Computed values

Ti3NbMn4 [C2/m] by HSE06 (remark: doubtful: it includes the strain energy of another functional's geometry) -> energy relative to the ordered Fmmm structure 0.628 meV/atom